DFT (r2SCAN) predicts that VFeSb (space group F-43m) has a M_tot per f.u. of 0.00 Bohr magnetons.
r²SCAN+rVV10 gives PbF2 (space group I-42m) a M_tot per f.u. of 0.00 Bohr magnetons.
DFT (r2SCAN) predicts that SrSn2O5 (space group Cmce) has a M_tot per f.u. of 0.00 Bohr magnetons.
r²SCAN+rVV10 predicts that Rb2I3Br3 (space group P21/m) has a M_tot per f.u. of 0.00 Bohr magnetons.
r²SCAN+rVV10 predicts that Na2Li4S3 (space group Amm2) has a M_tot per f.u. of 0.00 Bohr magnetons.
r²SCAN+rVV10 predicts that Y2Ir2Sn (space group Immm) has a M_tot per f.u. of 0.00 Bohr magnetons.
rVV10 predicts that FeAl2O4 spinel (remark: in its own antiferromagnetic order) has a M_tot per f.u. of 0.00 Bohr magnetons.
hybrid DFT (HSE06) gives NaHoO2 (space group R-3m) (remark: 4f moments left out) a M_tot per f.u. of 0.00 Bohr magnetons.
DFT (r2SCAN) predicts that V2Mn2InO10 (space group C2/m) (remark: another spin order may be lower) has a M_tot per f.u. of 6.99 Bohr magnetons.
r²SCAN+rVV10 gives NaSrGaH6 (space group P-31c) a M_tot per f.u. of 0.00 Bohr magnetons.
DFT (r2SCAN) gives Cs2ZnSn (space group Pmma) a M_tot per f.u. of 0.00 Bohr magnetons.
DFT (r2SCAN) gives NiPd3Be (space group P4mm) (remark: the magnetic order is undecided) a M_tot per f.u. of 0.00 Bohr magnetons.
r²SCAN+U gives Ni3GeO5 (space group C2/m) a M_tot per f.u. of 0.00 Bohr magnetons.
r²SCAN+D4 gives P2Cl4 (space group P-1) a M_tot per f.u. of 0.00 Bohr magnetons.
DFT (PBE) gives Mn2CoPd (space group P4/mmm) (remark: doubtful) a M_tot per f.u. of 9.04 Bohr magnetons.
DFT (r2SCAN) gives W3Ru3Cd (space group P4/nmm) (remark: the magnetic order is undecided) a M_tot per f.u. of 1.02 Bohr magnetons.
hybrid DFT (HSE06) predicts that Zn2Ta2NF11 (space group P4/mmm) has a M_tot per f.u. of 0.00 Bohr magnetons.
DFT (PBEsol) gives FeAu5 (space group C2/m) (remark: other calculations of this phase find no net moment) a M_tot per f.u. of 3.05 Bohr magnetons.
N12-SX predicts that Mg3FeO4 (space group Cmmm) (remark: not the ground state) has a M_tot per f.u. of 0.00 Bohr magnetons.
r²SCANh predicts that BaSb2O6 (space group P-31m) has a M_tot per f.u. of 0.00 Bohr magnetons.
r²SCAN+rVV10 gives LaNbS4 (space group C2/c) a M_tot per f.u. of 0.00 Bohr magnetons.
DFT (r2SCAN) gives rock salt PbPo a M_tot per f.u. of 0.00 Bohr magnetons.
r²SCAN+rVV10 predicts that Ba2PbCl6 (space group P-62m) has a M_tot per f.u. of 0.00 Bohr magnetons.
DFT-LDA gives ScFeSi (space group P-62m) a M_tot per f.u. of 0.00 Bohr magnetons.
r²SCAN+rVV10 predicts that Ag3NpBr6Cl2 (space group C2/m) has a M_tot per f.u. of 2.63 Bohr magnetons.
hybrid DFT (HSE06) predicts that Ti2MnSeS5 (space group Cm) (remark: another spin order may be lower) has a M_tot per f.u. of 3.00 Bohr magnetons.
DFT (PBEsol) gives La4Ni3PtO10 (space group P-1) (remark: another spin order may be lower) a M_tot per f.u. of 2.89 Bohr magnetons.
DFT (r2SCAN) gives Lu2MgS4 (space group Fd-3m) a M_tot per f.u. of 0.00 Bohr magnetons.
r²SCAN+rVV10 gives LaSbSe (space group P4/nmm) a M_tot per f.u. of 0.00 Bohr magnetons.
DFT (r2SCAN) predicts that spinel MgCr2O4 has a M_tot per f.u. of 0.00 Bohr magnetons.
r²SCAN+rVV10 predicts that LiPtBi (space group P63/mmc) has a M_tot per f.u. of 0.00 Bohr magnetons.
DFT (r2SCAN) predicts that Dy4GeSe3 (space group I4/mmm) (remark: 4f moments left out) has a M_tot per f.u. of 0.00 Bohr magnetons.